Simulation summary

We ran GW (G0W0@r2SCAN) on BCs<sub>3</sub>P<sub>2</sub> (#15) (start: r²SCAN) and found that its calculated energy gap is 3.03 eV.
We ran HSE06 on a configurationally random alloy of Cu<sub>2</sub>Zn<sub>0.75</sub>Mg<sub>0.25</sub>SiSe<sub>4</sub> (#31) and found that its calculated energy gap is 1.77 eV.
When Br<sub>2</sub>Cl<sub>2</sub>InO<sub>4</sub>Sc<sub>3</sub> (#42) is calculated with r2SCAN+rVV10, the calculated energy gap is 3.15 eV.
When the (001) facet of B<sub>4</sub>Cr (#58) (7.1-Å-thick slab) is calculated with PBEsol+DMFT, the calculated energy gap is 0.00 eV.
When Sc3IBr7 (Cm) is calculated with HSE06, the calculated energy gap is 0.00 eV.
When Cs2PtBr2Cl2 (Pmm2) is calculated with r2SCAN+rVV10, the calculated energy gap is 2.12 eV.
We ran r2SCAN+U on β1-F<sub>6</sub>K<sub>2</sub>U and found that its calculated energy gap is 1.97 eV.
We ran HSE06 on F<sub>9</sub>Pb<sub>2</sub>Rb<sub>3</sub>Sr (#164) and found that its calculated energy gap is 4.92 eV.